Simulation summary

Formula; Space group; Functional; Result
Cr3Sc2Si4; P21/c, No. 14; r2SCAN; "cell volume 254.2 Å³; number of formula units Z 2"
AuSbS3; P21/m; r2SCAN+rVV10; "cell volume 226.4 Å³; number of atoms in the cell 10"
RhSn2; Cmce; r2SCAN; cell volume (24 atoms) 492.0 Å³
antifluorite K2O; Fm-3m; LDA; "cell volume 234.1 Å³; number of atoms in the cell 12"